1. GaInSc2SiO8 in Cm: MACE-MPA-0 (machine-learned potential) cell volume (Z = 2) 305.2 Å³, volume per atom 11.74 Å³